Calculated properties

We ran r2SCAN on the (112) surface of CaLaGaHfO₆ [Pc, monoclinic] and found that its surface energy is 1.36 J/m2.
When SrRu₃O₁₂ [R3c, rhombohedral] is calculated with r2SCAN, the quadrupole coupling size (Ru) is 110 MHz and the highest NQR line (Ru) is 31.8 MHz.
We ran r2SCAN on chalcopyrite CuBSe₂ [I4̄2d, tetragonal] (under biaxial strain of -0.5% in the (100) plane) and found that its median energy of the optical transitions is 5.048 eV, its energy relative to the unstrained cell is 0.427 meV/atom and its mean in-plane stress, positive in tension is -0.769 GPa.
When Sc₆Bi₅Te [C2/m, monoclinic] is calculated with r2SCAN+rVV10, the shear modulus is 39 GPa and the Young's modulus is 99 GPa.
We ran r2SCAN+U on Ba₂CaFeO₆ [Fm3̄m, cubic] (absolute temperature 600 K) and found that its frequency below which heat is carried in 100 nm grains (50%) is 52 cm-1 and its frequency below which heat is carried in 100 nm grains (90%) is 247 cm-1.
We ran r2SCAN on Mg₈InSn₄ [Pm3̄m, cubic] and found that its states at the Fermi level is 0.28 per eV per atom.
When CuTi2O5 [C2/c] is calculated with Boltzmann equation in r2SCAN+U, the share of the lattice thermal conductivity that is tunnelling between modes at 300 K by the Boltzmann equation in r2SCAN+U is 15.25 % and the mean width of the phonons, as a share of their frequency, at 300 K by the Boltzmann equation in r2SCAN+U is 2.97 %.
We ran HSE06+SOC on positive charge carriers (holes) in AgGa₂AsSe₂ [I4̄m2, tetragonal] and found that its Seebeck coefficient at 900 K (doping 1e+18 per cm³) is 576 μV/K, its Seebeck coefficient at 900 K (doping 1e+19 per cm³) is 482 μV/K, its Seebeck coefficient at 900 K (doping 1e+20 per cm³) is 293 μV/K and its Seebeck coefficient at 900 K (doping 1e+21 per cm³) is 137 μV/K.
We ran PBEsol on V₃SnN [Pm3̄m, cubic] and found that its bulk modulus is 218 GPa.
We ran r2SCAN+U on Na₆CuF₈ [I4/mmm, tetragonal] and found that its other spins edge below the valence band top is 0.52 eV and its other spins edge above the conduction band bottom is 2.50 eV.
When NiZr2S4 [Fd-3m] is calculated with r2SCAN, the field gradient Vzz (Ni) is 0.00 ×10²¹ V/m², the field gradient Vzz (Zr) is 1.56 ×10²¹ V/m², the field gradient's asymmetry (Zr) is 0.00, the quadrupole coupling size (Zr) is 6.63 MHz, the highest NQR line (Zr) is 1.99 MHz and the field gradient Vzz (S) is 2.53 ×10²¹ V/m².
When Cu₂GeO₅ [Pm, monoclinic] is calculated with r2SCAN (remark: the magnetic order is undecided), the largest atomic moment is 0.67 μB, the magnetisation is 0.05 T and the lead of parallel spins over the best other order is -47 meV per magnetic atom.
When a CoGe₂ (110)/Hf₂S (0001) junction is calculated with r2SCAN+rVV10, the work of separation is 4.09 J/m², the shortest distance across is 2.34 Å and the contact potential is 0.01 eV.
When the Os (0001)/single-layer MoS₂ junction is calculated with r2SCAN+rVV10, the unrelaxed work of separation is 1.627 J/m², the spacing is 2.321 Å, the work function of the contact is 5.451 eV and the change of vacuum level on adding the sheet is -0.635 eV.
We ran r2SCAN on thortveitite-type indium germanate [C2/m, monoclinic] (spin-restricted) and found that its calculated least direct gap is 2.69 eV. In the lab, In2Ge2O7 (C2/m) shows a band gap of 4.43 eV.
When the (010) surface of Hf₂Cu₂Ga₃ [Cmmm, orthorhombic] is calculated with r2SCAN (remark: on (010), next to Hf), the energy of NH3's fragments side by side in r2SCAN is -1.57 eV.
We ran r2SCAN on Mg₄La₄Al₃CdIn₄ [P4̄3m, cubic] and found that its volume is 25.4 Å³/atom.
We ran r2SCAN on GaPaV₂O₈ [Cmmm, orthorhombic] and found that its mean Bader basin volume (Ga) is 7.0 Å³, its mean Bader basin volume (Pa) is 15.1 Å³, its mean Bader basin volume (V) is 7.2 Å³ and its mean Bader basin volume (O) is 12.2 Å³.
When VH₄O₂Br₂ [C2/m, monoclinic] is calculated with PBEsol (remark: not the ground state), the calculated band gap is 0.83 eV.
When HfAgAu [I4mm, tetragonal] is calculated with r2SCAN, the site moments (Hf) is 0.16 μB.
When Zr_Sc in BiScS₃ [P2₁/m, monoclinic] (defect formation energy minimized over growth conditions) is calculated with r2SCAN+rVV10 with HSE06 band edges, the formation energy with Fermi level in mid gap is -0.19 eV.
When ordered Ga₀.₂₅Al₀.₇₅As [P4̄3m, cubic] is calculated with r2SCAN (remark: signs depend on the cell's orientation), the second-harmonic coefficient (d14) is 40.5 pm/V.
We ran HSE06+SOC on electrons as charge carriers in ordered HfSe₁.₅S₁.₅ [Pm, monoclinic] and found that its Seebeck coefficient at 600 K (doping 1e+18 per cm³) is -676 μV/K, its Seebeck coefficient at 600 K (doping 1e+19 per cm³) is -478 μV/K, its Seebeck coefficient at 600 K (doping 1e+20 per cm³) is -283 μV/K and its Seebeck coefficient at 600 K (doping 1e+21 per cm³) is -100 μV/K.
When C₁₁H₁₂Cl₂ [P1̄, triclinic] is calculated with r2SCAN+SOC, the valence spin splitting is 0.00 meV, the valence spin splitting coefficient α is 0.00 eV Å, the conduction spin splitting is 0.00 meV and the conduction spin splitting coefficient α is 0.00 eV Å.
When Sr3NbV2O9 [P2] is calculated with r2SCAN+U, the mean electron effective mass is 12.00 m_e.
We ran r2SCAN on the (103) surface of RaAu₂S₂ [I4₁/amd, tetragonal] and found that its surface energy is 0.39 J/m2.
When the (101̄0) surface of Ga₃Al₂SbN₃As₃ [P31m, trigonal] (film 5.1 angstroms in thickness) is calculated with r2SCAN, the mean distance to the nearest neighbour is 2.078 Å, the distance between the film's outermost nuclei is 4.782 Å and the shortest distance between two atoms is 1.809 Å.
We ran the Bethe-Salpeter equation for an X-ray absorption spectrum (on r2SCAN's bands) on SiTeS [P21/c] and found that its cross-section at the first peak of the S K edge by the Bethe-Salpeter equation is 0.27 Mb.
We ran r2SCAN+rVV10 on CaPdPO₆ [P312, trigonal] (under biaxial strain of -2.4% in the (0001) plane) (remark: doubtful: the average over energy may be far from the value at the Fermi level itself, and can even change the other way) and found that its density of states within about 0.2 eV of the Fermi level is 0.646 states/eV per atom.
When F_O in delafossite LaCuO₂ is calculated with r2SCAN with HSE06 band edges, the transition level above valence band (+1/0) is 2.76 eV, the transition level below conduction band (+1/0) is 1.11 eV, the transition level above valence band (0/-1) is 2.76 eV and the transition level below conduction band (0/-1) is 1.11 eV.
We ran PBEsol on CsRb₂Ir₃S₆ [Cm, monoclinic] (under biaxial strain of -1% in the (001) plane) and found that its volume is 20.8 Å³/atom.
We ran r2SCAN+rVV10 on CuTa₂S₄ [P3m1, trigonal] and found that its unscreened plasma energy of free electrons is 2.55 eV, its least unscreened plasma energy over polarisations is 0.42 eV, its lowest plasmon is 0.92 eV, its width of clear window above plasmon is 0.88 eV, its sunlight absorbed by an opaque piece is 67 % and its daylight through a 10 nm film is 46 %.